Computed values

Within r2SCAN, ordered Hg0.2Zn0.8Te (11-20) (space group No. 160) (4.4 Å film) is found to have a surface ionization energy of 5.55 eV. Within HSE06, the (130) surface of MnHfSb2O8 (space group Cmmm) (ending in half a plane of Sb over 2 O, from the bulk band edges) is found to have a surface ionization energy of 6.11 eV. The (100) surface of Sr2ZnO3 (space group Pnma) (ending in Sr over O, from the bulk band edges) was studied in HSE06, where its surface ionization energy equals 4.85 eV. Within HSE06, the (010) surface of Ga2AlAsTe3 (space group Cm) (ending in Ga2AlAsTe3 over Ga2AlAsTe3, from the bulk band edges) is found to have a surface ionization energy of 4.88 eV.